First-principles data

1. gallium germanium telluride (R-3m, rhombohedral), electrons in the conduction band: r2SCAN+SOC (remark: The undoped crystal's own electrons and holes change the coefficient by 10 μV/K or more up to 10¹⁸ per cm³ at 600 K and up to 10¹⁹ at 900 K, and the second set's often at heavier doping and lower temperature too. Those values hang on the gap, and on giving electrons and holes the same relaxation time. r2SCAN usually makes a gap too narrow. HSE06 gives these bands a gap of 0.80 eV) Seebeck coefficient at 900 K (doping 1e+18 per cm³) -182 μV/K, Seebeck coefficient at 900 K (doping 1e+19 per cm³) -378 μV/K, Seebeck coefficient at 900 K (doping 1e+20 per cm³) -227 μV/K, Seebeck coefficient at 900 K (doping 1e+21 per cm³) -66 μV/K
2. thallium(I) oxalate (P2₁/c, monoclinic), electrons in the conduction band: HSE06+SOC Seebeck coefficient at 900 K (doping 1e+18 per cm³) -777 μV/K, Seebeck coefficient at 900 K (doping 1e+19 per cm³) -578 μV/K, Seebeck coefficient at 900 K (doping 1e+20 per cm³) -381 μV/K, Seebeck coefficient at 900 K (doping 1e+21 per cm³) -192 μV/K
3. BiAlTeO6 (P-31c), electrons: HSE06+SOC Seebeck coefficient at 900 K (doping 1e+18 per cm³) -603 μV/K, Seebeck coefficient at 900 K (doping 1e+19 per cm³) -407 μV/K, Seebeck coefficient at 900 K (doping 1e+20 per cm³) -230 μV/K, Seebeck coefficient at 900 K (doping 1e+21 per cm³) -103 μV/K
4. NaAlSe₂ (I4/mcm, tetragonal), holes in the valence band: r2SCAN+SOC Seebeck coefficient at 900 K (doping 1e+18 per cm³) 747 μV/K, Seebeck coefficient at 900 K (doping 1e+19 per cm³) 549 μV/K, Seebeck coefficient at 900 K (doping 1e+20 per cm³) 352 μV/K, Seebeck coefficient at 900 K (doping 1e+21 per cm³) 161 μV/K
5. triclinic stannous pyrophosphate, electrons in the conduction band: HSE06+SOC Seebeck coefficient at 900 K (doping 1e+18 per cm³) -610 μV/K, Seebeck coefficient at 900 K (doping 1e+19 per cm³) -412 μV/K, Seebeck coefficient at 900 K (doping 1e+20 per cm³) -218 μV/K, Seebeck coefficient at 900 K (doping 1e+21 per cm³) -49 μV/K
6. zinc cyanamide (I-42d, tetragonal), holes in the valence band: r2SCAN+SOC Seebeck coefficient at 900 K (doping 1e+18 per cm³) 823 μV/K, Seebeck coefficient at 900 K (doping 1e+19 per cm³) 624 μV/K, Seebeck coefficient at 900 K (doping 1e+20 per cm³) 426 μV/K, Seebeck coefficient at 900 K (doping 1e+21 per cm³) 229 μV/K
7. lead selenide (P6₃mc, hexagonal), holes in the valence band: HSE06+SOC Seebeck coefficient at 900 K (doping 1e+18 per cm³) -31 μV/K, Seebeck coefficient at 900 K (doping 1e+19 per cm³) 28 μV/K, Seebeck coefficient at 900 K (doping 1e+20 per cm³) 149 μV/K
8. magnesium germanium nitride (I-42d, tetragonal), holes in the valence band: r2SCAN+SOC Seebeck coefficient at 900 K (doping 1e+18 per cm³) 840 μV/K, Seebeck coefficient at 900 K (doping 1e+19 per cm³) 642 μV/K, Seebeck coefficient at 900 K (doping 1e+20 per cm³) 445 μV/K, Seebeck coefficient at 900 K (doping 1e+21 per cm³) 253 μV/K
9. α-sodium monouranate, electrons in the conduction band: HSE06+SOC (remark: The electrons are so heavy that they may hop rather than move in bands, which the calculation assumes) Seebeck coefficient at 900 K (doping 1e+18 per cm³) -861 μV/K, Seebeck coefficient at 900 K (doping 1e+19 per cm³) -662 μV/K, Seebeck coefficient at 900 K (doping 1e+20 per cm³) -464 μV/K, Seebeck coefficient at 900 K (doping 1e+21 per cm³) -262 μV/K
10. hexagonal sodium bismuthide (P6₃/mmc, hexagonal), electrons in the conduction band: HSE06+SOC Seebeck coefficient at 900 K (doping 1e+18 per cm³) -53 μV/K, Seebeck coefficient at 900 K (doping 1e+19 per cm³) -75 μV/K, Seebeck coefficient at 900 K (doping 1e+20 per cm³) -62 μV/K
11. NaBa₄CuO₄(CO₃)₂ (I-42m, tetragonal), electrons in the conduction band: r2SCAN+SOC Seebeck coefficient at 900 K (doping 1e+18 per cm³) -677 μV/K, Seebeck coefficient at 900 K (doping 1e+19 per cm³) -480 μV/K, Seebeck coefficient at 900 K (doping 1e+20 per cm³) -281 μV/K, Seebeck coefficient at 900 K (doping 1e+21 per cm³) -87 μV/K
12. Mg₂GaPN₄ (Pmn2₁, orthorhombic), electrons in the conduction band: HSE06+SOC Seebeck coefficient at 900 K (doping 1e+18 per cm³) -499 μV/K, Seebeck coefficient at 900 K (doping 1e+19 per cm³) -304 μV/K, Seebeck coefficient at 900 K (doping 1e+20 per cm³) -131 μV/K
13. sodium aurate (Cmcm, orthorhombic), electrons in the conduction band: r2SCAN+SOC Seebeck coefficient at 900 K (doping 1e+18 per cm³) -716 μV/K, Seebeck coefficient at 900 K (doping 1e+19 per cm³) -519 μV/K, Seebeck coefficient at 900 K (doping 1e+20 per cm³) -323 μV/K, Seebeck coefficient at 900 K (doping 1e+21 per cm³) -149 μV/K
14. niobium oxytriiodide (C2, monoclinic), electrons in the conduction band: r2SCAN+SOC (remark: The undoped crystal's own electrons and holes change the coefficient by 10 μV/K or more up to 10¹⁸ per cm³ at 600 K and up to 10¹⁹ at 900 K, and the second set's often at heavier doping and lower temperature too. Those values, of which some even have their sign reversed, hang on the gap, and on giving electrons and holes the same relaxation time. r2SCAN usually makes a gap too narrow. HSE06 gives these bands a gap of 1.42 eV) Seebeck coefficient at 900 K (doping 1e+18 per cm³) 368 μV/K, Seebeck coefficient at 900 K (doping 1e+19 per cm³) -287 μV/K, Seebeck coefficient at 900 K (doping 1e+20 per cm³) -365 μV/K, Seebeck coefficient at 900 K (doping 1e+21 per cm³) -167 μV/K
15. ordered Mg₀.₅Cd₀.₅Te (P3m1, trigonal), electrons in the conduction band: r2SCAN+SOC Seebeck coefficient at 900 K (doping 1e+18 per cm³) -399 μV/K, Seebeck coefficient at 900 K (doping 1e+19 per cm³) -211 μV/K, Seebeck coefficient at 900 K (doping 1e+20 per cm³) -80 μV/K
16. Bi₆WO₁₂ (R-3, rhombohedral), holes in the valence band: r2SCAN+SOC Seebeck coefficient at 900 K (doping 1e+18 per cm³) 714 μV/K, Seebeck coefficient at 900 K (doping 1e+19 per cm³) 516 μV/K, Seebeck coefficient at 900 K (doping 1e+20 per cm³) 320 μV/K, Seebeck coefficient at 900 K (doping 1e+21 per cm³) 139 μV/K